Simulation summary

| compound | space group | theory | result |
|---|---|---|---|
| AcRhZn | Pnma | DFT-r2SCAN | volume of the conventional unit cell 267.0 Å³; number of atoms in the cell 12 |
| Li4Be4Sb3As | I-42m | DFT-r2SCAN | unit cell volume 386.2 Å³; number of atoms in the cell 24 |
| orthorhombic BaSrMnS3 | Pnma | r2SCAN+rVV10 | unit-cell volume (24 atoms) 606.2 Å³ |
| hexagonal CsHgSb | P6_3/mmc | DFT-r2SCAN | volume of the unit cell 245.1 Å³; number of formula units Z 2; volume per atom 40.84 Å³ |